We ran SevenNet-l3i5 (machine-learned potential) on Au$_2$CuAl (#119) and found that its lowest zone-centre optic mode frequency (negative when imaginary) is 53.10 1/cm.